compound & symmetry & method & result \\
\hline
B1 C1 Li1 & P$\bar{6}$m2, #187 & DFT (r2SCAN) & cell volume 22.94 Å³; number of formula units Z 1 \\
ZnSnN2 & P-6m2 & PBE+D3(BJ) & cell volume 59.08 Å³; number of formula units Z 1 \\
Fe1 O2 Tl1 & P1, #1 & DFT (r2SCAN) & cell volume (Z = 4) 277.0 Å³ \\
Ba1 Cu2 O4 & Cmmm, #65 & HSE06+D3 & cell volume 211.0 Å³; number of formula units Z 2 \\
Hg4 S1 Te3 & R3m, #160 & r²SCAN+rVV10 & cell volume (hexagonal axes) 776.6 Å³; number of formula units Z 3 \\
Ga3 O7 Sb1 & R3c, #161 & DFT (r2SCAN) & cell volume (hexagonal axes, Z = 6) 758.3 Å³; volume per atom 11.49 Å³ \\
ordered Sn$_{0.5}$Ge$_{0.5}$S & P2$_{1}$/c, #14 & r²SCAN+rVV10 & cell volume 366.4 Å³; number of atoms in the cell 16 \\
As1 Bi3 Rh4 Ti4 & P$\bar{4}$3m, #215 & SOGGA & cell volume 225.2 Å³; number of formula units Z 1 \\
Sc1 Si1 Y1 & I4/mmm, #139 & PET-OMat-S (machine-learned potential) & cell volume (Z = 4) 273.8 Å³ \\
As2 Ca1 Ga2 O7 & R32, #155 & hybrid DFT (HSE06) & cell volume (hexagonal axes, Z = 3) 553.0 Å³ \\
Ga1 In2 S2 Se2 & P3m1, #156 & r²SCAN+D3(BJ) & cell volume 178.7 Å³; number of atoms in the cell 7 \\
Lu2PdAl6 & P-3m1 & OFR2 & cell volume (9 atoms) 162.1 Å³ \\
PtPb2 & Fm-3m & r²SCAN+rVV10 & cell volume 302.6 Å³; number of atoms in the cell 12 \\
HP3-SiS$_{2}$ & - & DFT (r2SCAN) & cell volume (12 atoms) 268.1 Å³ \\
As1 Ga1 In1 Sb1 & Cm, #8 & DFT (r2SCAN) & cell volume 459.8 Å³; number of formula units Z 4 \\
C1 N4 Ti5 & R$\bar{3}$m, #166 & DFT (r2SCAN) & cell volume (hexagonal axes) 288.3 Å³; number of atoms in the cell 30 \\